Computed values

La2AgGa3 (P3m1, #156); r²SCAN; ρλ product along the least favorable axis 116 ×10⁻¹⁶ Ω m²
C24H18BrCo2KO8 (P-1, #2); r2SCAN+rVV10; E_hull 212 meV per atom; cohesive energy 5.20 eV atom⁻¹; theoretical density 2.05 g/cm³
TiSnPtS6 (R3), +2.4% biaxial strain in the (0001) plane, other dimensions held; HSE06+D3(BJ); computed band-gap energy 1.03 eV
Y5Ga2Bi2 (Cmce, #64); r2SCAN+rVV10; magnetic polarization J 0.046 T; Fermi-level spin polarization 79 %
Rb2Ag(SCN)3 (P21/c, #14); r²SCAN; E_hull 121 meV per atom; cohesive energy 4.50 eV atom⁻¹; theoretical density 2.72 g/cm³
PtO (Fm-3m, #225); DFT-LDA (remark: doubtful: it includes the strain energy of another functional's geometry); enthalpy of formation 0.39 eV atom⁻¹; vs experiment: PtO (P42/mmc): formation enthalpy -71.2 kJ/mol, or -0.369 eV/atom (298 K)
film of Be0.9Ti0.1O1.1 on monolayer WSe2; dielectric-dependent PBE0 (remark: a learned potential made the glass; this method failed its lab check); computed insulator bandgap Eg 6.677 eV
Mg2ZnN2 (I4/mmm), interstitial H; DD-RSH-CAM; (+/-) defect level above the top of the valence band 1.31 eV; (+/-) defect level below the bottom of the conduction band 0.47 eV
NiIrTaP amorphous alloy (atomic ratio Ni:Ir:Ta:P = 55:18:9:18); r²SCAN (remark: a learned potential made the glass; this method failed its lab check); thermal conductivity (electron + phonon) at 100 K 1.91 W/(m·K); thermal conductivity (electron + phonon) at 150 K 2.72 W/(m·K); thermal conductivity (electron + phonon) at 200 K 3.49 W/(m·K); thermal conductivity (electron + phonon) at 250 K 4.25 W/(m·K); thermal conductivity (electron + phonon) at 400 K 6.48 W/(m·K); thermal conductivity (electron + phonon) at 500 K 7.95 W/(m·K)
I41/amd In2S3(001) covered by Pnma Ru2Si(100); r2SCAN+rVV10 with HSE06 band edges (remark: this method failed a lab check: a barrier's change between two metals on one substrate); n-type Schottky barrier 0.22 eV; p-type Schottky barrier 1.71 eV
Mo0.256W0.744S2 (R3m, #160), chemically disordered alloy; r2SCAN+rVV10; enthalpy of formation -0.94 eV atom⁻¹
ScCrTeO6 (P-31c); r2SCAN+U; ab-plane hole mass 3.9 m₀; effective mass of holes in the c direction 4.8 m₀
BaAl2S4 (P4/nbm); mBEEF (remark: doubtful); orientationally averaged effective hole mass (harmonic average) 1.201 m₀
Nd4O4Se3 (Amm2); r²SCAN; r.m.s. amplitude of vibration of selenium parallel to the a axis at 298 K 0.120 Å; RMS atomic displacement (Se, b axis, 298 K) 0.093 Å; u_rms,∥c(Se, 298 K) 0.090 Å
V2FeNi9 (P4/mmm, #123); r²SCAN; spectral width of the indefinite-permittivity range 0.00 eV; interband ε2 averaged over 800–2500 nm 57
Pd9Cu2Bi (P4/mmm); r²SCAN; mean Bader atomic volume of palladium 15.7 Å3; mean Bader atomic volume of copper 11.4 Å3; mean Bader atomic volume of bismuth 18.0 Å3
Mg2HfSn (P4/mmm, #123); r²SCAN; electronic density of states N(EF) with SO coupling 0.42 per eV per atom
Nb0.75V2.25B4 (Immm), random alloy; r²SCAN; enthalpy of formation -0.82 eV atom⁻¹
Cs3GeCl6 (P21/c, #14); r2SCAN+rVV10; 5p orbital population per Cs atom (occupied states) 6.0; Cs 5p-band center vs. VBM (occupied states) -7.97 eV; 4s orbital population per Ge atom (occupied states) 1.6; Ge 4s-band center vs. VBM (occupied states) -7.41 eV; 4p orbital population per Ge atom (occupied states) 1.7; 3p orbital population per Cl atom (occupied states) 5.6
Zr2Pt2GaBi (I-42d); r²SCAN; Fröhlich coupling constant α for electrons 0.252; polaron binding energy E_pol (electron) 5.7 meV; electron polaron mass 0.89 m₀; hole Fröhlich coupling constant 0.291; Eb (hole polaron) 6.6 meV
LaYBi (P4/nmm, #129), (1 0 0)-oriented surface, 11.5 Å film; r²SCAN; workfunction 3.16 eV
KSbF4 (Pmmn, #59); r²SCAN; pressure coefficient of the band gap dE_g/dP -35.4 meV/GPa; computed hydrostatic deformation potential of the gap (dE_g/dlnV) 0.71 eV; computed aV (lowest direct gap) 1.73 eV; B 20.1 GPa
Ga4AlP3Sb2 (Cm, #8), (0 1 0)-oriented surface, 4.0 Å film; HSEsol+SOC; computed lowest direct bandgap 2.269 eV
Ti2Co, (001) film, about 10 Å thick ({100} on the underlying cubic axes); PBEsol+DMFT; largest local d moment surviving at long times in the paramagnet 0.321 μ_B; largest unscreened (instantaneous) d-shell local moment 1.677 μ_B; quasiparticle mass enhancement factor m*/mb 1.345